Task: estimate the PBEsol result for ordered ScIr2Sn0.5Ge0.5 [P4/nmm, no. 129].
Answer: unit-cell volume (16 atoms) 249.4 Å³

Task: estimate the r2SCAN result for Al4PAs2Sb [Cmmm, no. 65].
Answer: unit-cell volume 302.6 Å³ and number of formula units Z 2

Q: What does r2SCAN give for CaLa3C6 [C2, no. 5]?
A: The unit-cell volume is 676.8 Å³ and the number of atoms in the cell is 40.

Q: What does PET-OMat-S (machine-learned potential) give for Ga2AlAs3 [C222, no. 21]?
A: The unit-cell volume is 569.4 Å³, the number of atoms in the cell is 24 and the volume per atom is 23.73 Å³.

Q: What does PET-MAD-S 1.6 (machine-learned potential) give for InBSb2 [P-4m2, no. 115]?
A: The unit-cell volume (4 atoms) is 102.2 Å³.

Task: estimate the r²SCAN+D3(BJ) result for M'-type YTaO4.
Answer: unit-cell volume (12 atoms) 145.8 Å³

Task: estimate the r2SCAN result for NaNiSi2O6 [C2/c, no. 15].
Answer: unit-cell volume 410.8 Å³ and number of atoms in the cell 40

Task: estimate the PBEsol result for SrBiO3 [P21/c].
Answer: unit-cell volume 307.6 Å³ and number of atoms in the cell 20

Q: What does LDA give for Ru4NiAu [P4/mmm, no. 123]?
A: The unit-cell volume (Z = 1) is 79.95 Å³.

Q: What does PBEsol give for DyCo2Ge2 [I4/mmm]?
A: The unit-cell volume is 152.6 Å³ and the number of formula units Z is 2.

Task: estimate the PBEsol result for CdYO2Br [P2_1/m, no. 11].
Answer: unit-cell volume (10 atoms) 208.6 Å³

Task: estimate the PBEsol result for CaSc2TiO6 [R3].
Answer: unit-cell volume (hexagonal axes, 30 atoms) 350.6 Å³

Q: What does HSE06 give for ScCu4ZnAl2 [P4/mmm, no. 123]?
A: The unit-cell volume is 113.8 Å³ and the number of formula units Z is 1.

Q: What does r2SCAN give for ScZrTiAl [P4/nmm, no. 129]?
A: The unit-cell volume (Z = 2) is 157.4 Å³ and the volume per atom is 19.67 Å³.

Q: What does r2SCAN give for VGe2 [P6_222, no. 180]?
A: The unit-cell volume (9 atoms) is 130.0 Å³.

Q: What does r2SCAN give for Li3Rh2Ga3 [R3m, no. 160]?
A: The unit-cell volume (hexagonal axes, Z = 3) is 322.6 Å³ and the volume per atom is 13.44 Å³.